CaPtGe2Si (I4mm) | r2SCAN meta-GGA | E_f -0.6 eV atom⁻¹
Pd8Ge2Si (C2/m) | r2SCAN meta-GGA | E_f -0.5 eV atom⁻¹
Sr21La6O26 (Immm) | r2SCAN meta-GGA | E_f -2.9 eV atom⁻¹
CdTlSbS (R3m) | BLYP | E_f -0.2 eV atom⁻¹
full-Heusler Ru2TiGe | revTPSS | E_f -0.8 eV atom⁻¹
BaMg12 (I4/mmm) | r2SCAN meta-GGA | E_f 0.0 eV atom⁻¹
Sr3Pt4Ga4 (Immm) | r2SCAN meta-GGA | E_f -0.9 eV atom⁻¹
PtSe (P42/m) | SCAN (remark: doubtful: it includes the strain energy of another functional's geometry) | E_f -0.4 eV atom⁻¹